Computed values

Q: What does r2SCAN+rVV10 give for C<sub>10</sub>H<sub>15</sub>As<sub>5</sub>Cu<sub>2</sub>FeI<sub>2</sub> (P-1)?
A: The mean Bader basin volume (Fe) is 9.8 Å³, the mean Bader basin volume (Cu) is 14.9 Å³, the mean Bader basin volume (C) is 9.4 Å³, the mean Bader basin volume (As) is 28.7 Å³, the mean Bader basin volume (H) is 6.9 Å³ and the mean Bader basin volume (I) is 43.2 Å³.

Task: estimate the r2SCAN meta-GGA result for ScNi2Si2 (I4/mmm).
Answer: mean Bader basin volume (Sc) 10.9 Å³, mean Bader basin volume (Ni) 13.7 Å³ and mean Bader basin volume (Si) 15.2 Å³

Q: What does r2SCAN meta-GGA give for Sc<sub>4</sub>NiRh<sub>2</sub>Pt intermetallic (R-3m)?
A: The mean Bader basin volume (Sc) is 10.3 Å³, the mean Bader basin volume (Ni) is 19.1 Å³, the mean Bader basin volume (Rh) is 23.8 Å³ and the mean Bader basin volume (Pt) is 25.5 Å³.

Task: estimate the r2SCAN meta-GGA result for ScZr<sub>2</sub>Ir<sub>3</sub> intermetallic (P4/mmm).
Answer: mean Bader basin volume (Sc) 9.8 Å³, mean Bader basin volume (Zr) 12.4 Å³ and mean Bader basin volume (Ir) 23.4 Å³

Task: estimate the r2SCAN meta-GGA result for CrCo<sub>2</sub> intermetallic (Cmcm).
Answer: mean Bader basin volume (Cr) 10.0 Å³ and mean Bader basin volume (Co) 11.6 Å³

Task: estimate the r2SCAN+U result for perovskite potassium vanadium trifluoride (Pm-3m).
Answer: mean Bader basin volume (K) 18.5 Å³, mean Bader basin volume (V) 9.9 Å³ and mean Bader basin volume (F) 14.1 Å³

Task: estimate the r2SCAN meta-GGA result for Zr<sub>2</sub>Co<sub>3</sub>Cu<sub>4</sub> intermetallic (Fmmm).
Answer: mean Bader basin volume (Zr) 13.4 Å³, mean Bader basin volume (Co) 12.7 Å³ and mean Bader basin volume (Cu) 14.0 Å³

Q: What does r2SCAN meta-GGA give for yttrium palladium platinum silicide (YPdPt<sub>2</sub>Si<sub>2</sub>) (P-3m1)?
A: The mean Bader basin volume (Y) is 14.8 Å³, the mean Bader basin volume (Pd) is 14.9 Å³, the mean Bader basin volume (Pt) is 24.0 Å³ and the mean Bader basin volume (Si) is 11.8 Å³.

Q: What does r2SCAN meta-GGA give for strontium bismuth rhodium oxide (SrBiRhO<sub>6</sub>) (P-31c)?
A: The mean Bader basin volume (Sr) is 17.9 Å³, the mean Bader basin volume (Bi) is 13.5 Å³, the mean Bader basin volume (Rh) is 10.1 Å³ and the mean Bader basin volume (O) is 15.5 Å³.

Task: estimate the r2SCAN meta-GGA result for Er2Te4SO14 (P-1).
Answer: mean Bader basin volume (Er) 12.4 Å³, mean Bader basin volume (Te) 18.2 Å³, mean Bader basin volume (S) 3.5 Å³ and mean Bader basin volume (O) 14.1 Å³

Q: What does r2SCAN meta-GGA give for aluminum monoxycarbide (I-42d)?
A: The mean Bader basin volume (Al) is 4.2 Å³, the mean Bader basin volume (C) is 21.2 Å³ and the mean Bader basin volume (O) is 15.1 Å³.

Q: What does r2SCAN meta-GGA give for zinc iron chromium sulfide (Zn<sub>3</sub>FeCr<sub>8</sub>S<sub>16</sub>) (R3m)?
A: The mean Bader basin volume (Zn) is 13.3 Å³, the mean Bader basin volume (Fe) is 13.2 Å³, the mean Bader basin volume (Cr) is 9.6 Å³ and the mean Bader basin volume (S) is 23.0 Å³.

Q: What does r2SCAN meta-GGA give for Rh<sub>4</sub>Ga<sub>21</sub> intermetallic (Cmce)?
A: The mean Bader basin volume (Rh) is 18.4 Å³ and the mean Bader basin volume (Ga) is 16.4 Å³.

Q: What does r2SCAN meta-GGA give for ScHfFeRh intermetallic (P4mm)?
A: The mean Bader basin volume (Sc) is 10.4 Å³, the mean Bader basin volume (Hf) is 13.4 Å³, the mean Bader basin volume (Fe) is 18.4 Å³ and the mean Bader basin volume (Rh) is 22.1 Å³.

Q: What does r2SCAN+rVV10 give for C<sub>5</sub>H<sub>9</sub>NO<sub>2</sub>PbS (P2<sub>1</sub>)?
A: The mean Bader basin volume (N) is 12.9 Å³, the mean Bader basin volume (H) is 5.7 Å³, the mean Bader basin volume (Pb) is 25.3 Å³, the mean Bader basin volume (C) is 7.3 Å³, the mean Bader basin volume (O) is 15.9 Å³ and the mean Bader basin volume (S) is 25.3 Å³.

Task: estimate the r2SCAN meta-GGA result for scandium antimonide (Sc<sub>3</sub>Sb<sub>2</sub>) (Pnma).
Answer: mean Bader basin volume (Sc) 14.6 Å³ and mean Bader basin volume (Sb) 39.7 Å³

Task: estimate the r2SCAN+rVV10 result for O<sub>13</sub>Re<sub>2</sub>S<sub>2</sub> (Pbcm).
Answer: mean Bader basin volume (Re) 9.4 Å³, mean Bader basin volume (S) 3.6 Å³ and mean Bader basin volume (O) 14.4 Å³

Task: estimate the r2SCAN meta-GGA result for Y<sub>2</sub>Rh<sub>4</sub>Ga<sub>3</sub>Al intermetallic (P-4m2).
Answer: mean Bader basin volume (Y) 15.6 Å³, mean Bader basin volume (Rh) 23.3 Å³, mean Bader basin volume (Ga) 14.8 Å³ and mean Bader basin volume (Al) 8.3 Å³

Q: What does r2SCAN meta-GGA give for O<sub>6</sub>SbScTi (P-31c)?
A: The mean Bader basin volume (Sc) is 8.8 Å³, the mean Bader basin volume (Ti) is 6.8 Å³, the mean Bader basin volume (Sb) is 8.8 Å³ and the mean Bader basin volume (O) is 13.1 Å³.

Task: estimate the r2SCAN meta-GGA result for lanthanum cobalt nickel phosphide (LaCoNiP<sub>2</sub>) (I-4m2).
Answer: mean Bader basin volume (La) 20.8 Å³, mean Bader basin volume (Co) 11.4 Å³, mean Bader basin volume (Ni) 11.6 Å³ and mean Bader basin volume (P) 18.4 Å³

Q: What does r2SCAN meta-GGA give for TaNiPtZn (F-43m)?
A: The mean Bader basin volume (Ta) is 13.0 Å³, the mean Bader basin volume (Ni) is 13.0 Å³, the mean Bader basin volume (Pt) is 20.1 Å³ and the mean Bader basin volume (Zn) is 11.4 Å³.

Q: What does r2SCAN meta-GGA give for hafnium iron boride (Hf<sub>3</sub>FeB<sub>7</sub>) (Cmcm)?
A: The mean Bader basin volume (Hf) is 11.9 Å³, the mean Bader basin volume (Fe) is 9.1 Å³ and the mean Bader basin volume (B) is 8.8 Å³.

Q: What does r2SCAN meta-GGA give for silver chromium oxide (AgCrO<sub>4</sub>) (Cmcm)?
A: The mean Bader basin volume (Ag) is 14.5 Å³, the mean Bader basin volume (Cr) is 7.5 Å³ and the mean Bader basin volume (O) is 15.3 Å³.

Task: estimate the r2SCAN meta-GGA result for AtO<sub>6</sub>Sr<sub>3</sub> (R-3).
Answer: mean Bader basin volume (Sr) 18.0 Å³, mean Bader basin volume (At) 13.4 Å³ and mean Bader basin volume (O) 17.9 Å³